Calculated properties

## Y2Mn3Si5 in Cm
r2SCAN meta-GGA results
bare plasma frequency ωpl: 1.53 eV
root-mean-square Fermi velocity: 1.82 ×10⁵ m/s
interconnect figure of merit ρλ: 42.1 ×10⁻¹⁶ Ω m²
smallest principal plasma frequency: 1.10 eV
plasma frequency along the direction where it is highest: 2.06 eV
best-axis ρλ: 24.0 ×10⁻¹⁶ Ω m²

## ScCuSnSe₂Te in Cmcm, orthorhombic, In at the Sn position, 1 out of 6
BEEF-vdW results
remark: doubtful: it includes the strain energy of another functional's geometry
ΔE_sub: -0.16 eV

## Hf₃TiCu₂ in P4mm, tetragonal
r2SCAN meta-GGA results
Fermi-level DOS projected onto Hf 5d orbitals (per eV per Hf atom): 0.38
Fermi-level DOS projected onto Ti 3d orbitals (per eV per Ti atom): 0.53
Fermi-level DOS projected onto Cu 3d orbitals (per eV per Cu atom): 0.060

## WN(0001)/PdF₄(100) interface
r²SCAN+rVV10 results
shortest distance across the interface: 1.82 Å
interface dipole potential: -5.26 eV

## C₉H₁₆BF₄FeN₅O₃ in Cc, monoclinic
r²SCAN+rVV10 results
convex hull distance ΔE_hull: 342 meV per atom
atomization energy per atom: 4.48 eV/atom
theoretical density: 1.72 g/cc

## La₂Co₃PtAs₄ in P-4m2, tetragonal
r2SCAN meta-GGA results
bare plasma frequency ωpl: 2.75 eV
root-mean-square Fermi velocity: 3.82 ×10⁵ m/s
interconnect figure of merit ρλ: 27.8 ×10⁻¹⁶ Ω m²
smallest principal plasma frequency: 2.30 eV
plasma frequency along the direction where it is highest: 2.95 eV
best-axis ρλ: 24.2 ×10⁻¹⁶ Ω m²

## Ta4AlC3 in P63/mmc
r2SCAN meta-GGA results
perceptual lightness L*: 81
CIE 1976 a* coordinate: -3
CIELAB yellow-blue coordinate b*: 4
colour coordinate C* (CIELAB): 5

## ThWB4 in Cmmm, (221) surface
r²SCAN+rVV10 results
specific surface energy: 2.65 J/m²

## ZrSnO₄ in Cmmm, orthorhombic
r2SCAN meta-GGA results
√⟨u²⟩ per Cartesian component for Zr at 298 K: 0.061 Å
√⟨u²⟩ per Cartesian component for Sn at 298 K: 0.056 Å
√⟨u²⟩ per Cartesian component for O at 298 K: 0.075 Å

## SrPd2Ga in R-3m, neutral Sr vacancy (16-fold site), 48-atom cell, from the pure elements
PET-OMAD-S (machine-learned potential) results
formation energy: 1.59 eV

## CsInP2S7 in C2
HSE06 hybrid DFT results
calculated minimum direct band gap: 3.16 eV
calculated energy gap including spin-orbit interaction: 3.14 eV

## V3CrGa2C2 in P3m1
r2SCAN meta-GGA results
per-atom electron population of the occupied Ga(4p) states: 2.3
occupied Ga 4p band center relative to the Fermi level: -3.58 eV
per-atom electron population of the occupied C(2p) states: 3.3
occupied C 2p band center relative to the Fermi level: -4.75 eV

## Ta₃InC in Cmcm, orthorhombic
r2SCAN meta-GGA results
minimum Ta–C interatomic distance: 2.11 Å
minimum Ta–In interatomic distance: 2.84 Å

## C24H16Cl4Cu2FeN8 in P-1
r²SCAN+rVV10 results
per-atom electron population of the occupied Cu(3d) states: 9.6
barycentre of the filled part of the Cu 3d band referenced to the valence band edge Ev: -1.73 eV
per-atom electron population of the occupied Fe(3d) states: 6.5
barycentre of the filled part of the Fe 3d band referenced to the valence band edge Ev: -1.18 eV
per-atom electron population of the occupied C(2p) states: 2.5
barycentre of the filled part of the C 2p band referenced to the valence band edge Ev: -5.75 eV

## GaBiTe₂(10-10) surface in R-3m, rhombohedral, 5.1 Å thick film
r2SCAN meta-GGA results
⟨dNN⟩: 2.936 Å
distance between the top and bottom atomic planes of the slab: 4.398 Å
smallest interatomic separation: 2.850 Å

## Rb₂HfI₄Br₂ in I4/mmm, tetragonal
r²SCAN+rVV10 results
mn* parallel to the (001) plane: 0.77 m_e

## Sr₃FeMoO₇ in I4mm, tetragonal
r²SCAN+U results
total magnetic moment per atom: 0.00 μB/atom

## PtTe in R-3m
r²SCAN+rVV10 results
E_exf per unit area: 41.3 meV/Å^2
exfoliation energy E_exf (dispersion term omitted): 18.58 meV/Å^2

## β-Ca(BH₄)₂ in P4₂/m, tetragonal
r2SCAN meta-GGA results
shear modulus μ: 11.4 GPa
E-modulus: 28.7 GPa
Poisson ratio (ν): 0.26
theoretical density: 1.19 g/cc
bulk modulus B: 19.1 GPa
elastic anisotropy (universal index): 1.1
measured: Ca(BH4)2 (phase not stated): density = 1.069 g/cm³

## Ag₂PtIn in P4/mmm, tetragonal
r2SCAN meta-GGA results
Fermi-level DOS projected onto Ag 4d orbitals (per eV per Ag atom): 0.068
Fermi-level DOS projected onto Pt 5d orbitals (per eV per Pt atom): 0.34
Fermi-level DOS projected onto In 5s orbitals (per eV per In atom): 0.075
Fermi-level DOS projected onto In 5p orbitals (per eV per In atom): 0.49

## Nb2MnCo9 in P4/mmm
r2SCAN meta-GGA results
bare plasma frequency ωpl: 3.21 eV
root-mean-square Fermi velocity: 2.55 ×10⁵ m/s
interconnect figure of merit ρλ: 15.2 ×10⁻¹⁶ Ω m²
smallest principal plasma frequency: 2.74 eV
plasma frequency along the direction where it is highest: 3.42 eV
best-axis ρλ: 13.0 ×10⁻¹⁶ Ω m²

## CsZnF₃ in P6₃/mmc, hexagonal
r²SCAN shifted to the HSE06 gap results
direct-transition absorption onset at α = 1 × 10⁴ cm⁻¹: 8.36 eV
calculated onset energy in excess of the band gap Eg: 1.08 eV
direct-transition absorption onset at α = 10 × 10⁴ cm⁻¹: 8.88 eV
α_direct at λ = 589 nm: 0.00 per μm
ideal solar cell efficiency for a 0.5 μm thick absorber with direct absorption only: 0.0 %

## Sr3GeO5 in P4/ncc, Ni on Ge's site
r²SCAN with HSE06 band edges results
remark: further charges may be stable
zero-phonon line energy E_ZPL for capture of a hole by the defect with charge -2: 3.02 eV
structural relaxation energy after a defect of charge -2 captures a hole: 1.10 eV
average vibrational quantum for hole capture by a center of charge -2: 55 meV
lower bound on the Huang–Rhys factor S for hole capture in charge state -2: 20.1
classical barrier for nonradiative hole capture in charge state -2: 0.83 eV
peak photon energy emitted if hole capture by the -2 charge state is radiative: 1.91 eV

## NiRhAs in P4/nmm
r2SCAN meta-GGA results
elastic modulus c11: 268 GPa
elastic modulus c12: 164 GPa
elastic modulus c13: 164 GPa
elastic modulus c33: 367 GPa
elastic modulus c44: 71.2 GPa
elastic modulus c66: 83.4 GPa